Computed values

Crystal	Space group	System	Functional	Remark	Result
AuIn2	Fm-3m	H_{i}^0, 24-atom supercell	PBEsol	-	near-Fermi-level density of states (DOS, window half-width ≈ 0.4 eV) 0.304 states/eV per atom
cubic perovskite CsCdF3	-	under biaxial strain of +2% in the (001) plane	r2SCAN	-	volume per atom 18.6 Å^3/atom
In2BiF	P4/nmm	Se_{Bi}, Se doping level: 25%	PBE+D3(BJ)	-	a-axis lattice constant 4.088 Å; cell parameter along the c axis 12.00 Å; ⟨d⟩ from the doped site to its 5 NNs 2.908 Å; change in cell volume per atom -1.149 %
ScReOs2B2	P-62m	-	r2SCAN	-	volumetric mass density 14.65 g/cm3; energy relative to competing phases 45 meV/atom; E_coh 7.18 eV/atom; DOS at the Fermi level 0.46 per eV per atom
TaSiC2	R3m	-	PBEsol	-	enthalpy of formation 0.09 eV/atom
InOF	Fddd	-	r2SCAN+rVV10	-	calculated E_P at the smallest direct gap 0.86 eV
TmHf5NiGe2	Amm2	-	r2SCAN	4f moments left out	largest local moment 0.13 μ_B; saturation magnetic polarisation J_s 0.08 T; magnitude of the spin polarisation of the Fermi-level density of states 23 %; energy advantage of parallel spin alignment over the best alternative arrangement 6 meV per magnetic atom
ScZrF6	Fm-3m	-	PBE	-	K_0 85 GPa
LiMn2SnS6	P-31m	-	r2SCAN	-	net magnetization 0.70 Bohr magnetons per atom
CsAgSe	I4/mmm	-	HSE06	-	volume per atom 46.4 Å^3/atom
NbTcO4	P-421m	-	r2SCAN	-	enthalpy of formation -2.31 eV/atom
ZrO2	Pbcn	temperature: 300	r2SCAN	-	r2SCAN Boltzmann-transport lattice thermal conductivity κ_l along the best-conducting direction at 300 K 8.58 W/(m·K); r2SCAN BTE phonon thermal conductivity κ_ph in the direction of poorest heat conduction at 300 K 5.56 W/(m·K); r2SCAN Boltzmann-transport lattice thermal conductivity anisotropy (highest/lowest direction) at 300 K 1.55; average lattice thermal conductivity κ_L at 300 K without isotope scattering (Boltzmann transport equation, r2SCAN) 7.46 W/(m·K); r2SCAN average phonon linewidth-to-frequency ratio at 300 K 2.0 %; coherence fraction κ_C/(κ_P + κ_C) at 300 K from r2SCAN BTE calculations 6 %
RhAsS	Pca21	start: HSE06	G0W0 from HSE06	-	lowest direct QP gap from one-shot GW starting from HSE06 2.47 eV; E_g^dir − E_g (HSE06+G0W0) 0.35 eV
CoCuAg2	Fm-3m	-	PBEsol	-	net magnetization 0.38 Bohr magnetons per atom
K2Ca2Cl5Br	Cmmm	-	PBE0@PBE	-	calculated direct band gap 6.505 eV
NiMn2F6	P42/mnm	-	a study of an altermagnet's splitting in HSE06 (with r2SCAN+U's k-mesh correction)	from a coarse k-mesh	HSE06-calculated average altermagnetic (AM) splitting of opposite-spin bands 0.052 eV
WZr2TiN4	P4/mmm	-	PBE	-	near-Fermi-level density of states (DOS, window half-width ≈ 0.4 eV) 0.485 states/eV per atom
CrMnRuIn	F-43m	-	r2SCAN	-	K_0 132 GPa
MnSiTe2	Pmn21	-	r2SCAN+rVV10	-	volumetric mass density 5.11 g/cm3; energy relative to competing phases 187 meV/atom; E_coh 3.46 eV/atom; DOS at the Fermi level 0.05 per eV per atom
Sm4O4Se3	Amm2	-	r2SCAN	-	optical permittivity ε_opt 7.50; lowest optical phonon frequency at Γ 49 cm⁻¹; highest phonon frequency at Γ with the non-analytical term correction 532 cm⁻¹; average frequency ω_avg of the polar lattice vibrations 79 cm⁻¹
Ga3Al2P3As2	R3m	(11-20) facet, d_slab = 7.8 Å	PET-OMat-S (machine-learned potential)	-	E_surf 0.70 J/m^2
TbAs	Fm-3m	-	PBEsol	-	ρ(300 K) 20.4 μΩ cm
MnSe2O5	C2/c	-	r2SCAN+U fit to orders	-	spin-wave bandwidth (total-energy mapping method) 1 meV; paramagnetic Curie temperature θ_p by total-energy mapping of magnetic orders -9 K; spin-wave speed c from a spin model fitted to the energies of magnetic orderings 0.9 km/s; Néel temperature in the mean-field approximation from a fit to the energies of magnetic configurations 11 K
Heusler Cu2ZrAl	Fm-3m	wavelength: 633, thickness: 10	PBE	-	a* (CIE 1976 L*a*b*) 7; CIE 1976 colour parameter b* -2; chroma 7; integrated solar absorptance A_sol of an optically flat surface 48 %; T_vis (10 nm film) 34 %; spectral bandwidth of optical hyperbolicity 0.00 eV
K2AgP	Cmcm	-	r2SCAN	-	optical permittivity ε_opt 5.96
Rb4ZnSbCl3	P4/nmm	-	HSE06	-	calculated E_gap 0.00 eV
RaBaO2	R-3m	-	HSE06	-	calculated smallest direct band-gap energy E_g,dir 3.21 eV
Cs2SnGe3O9	P63/m	-	r2SCAN	-	volumetric mass density 5.09 g/cm3; energy relative to competing phases -40 meV/atom; E_coh 4.72 eV/atom
LaAuZnGe	Cmcm	treated as non-magnetic	r2SCAN	-	volumetric mass density 9.06 g/cm3; E_coh 3.87 eV/atom; DOS at the Fermi level 0.32 per eV per atom
rock-salt TiC	Fm-3m	-	r2SCAN	-	near-Fermi-level density of states (DOS, window half-width ≈ 0.2 eV) 0.129 states/eV per atom; ħω_p (directional average) 3.815 eV; direction-averaged ρλ 23.23 10⁻¹⁶ Ω m²
CsTe2O6	R-3m	-	DD-r2SCANH with spin-orbit coupling	-	energy by which the lowest direct gap exceeds the band gap with the DD-r2SCANH functional 0.00 eV
NaAlSiTe4	I222	-	r2SCAN+rVV10	-	volumetric mass density 4.28 g/cm3; energy relative to competing phases 8 meV/atom; E_coh 3.32 eV/atom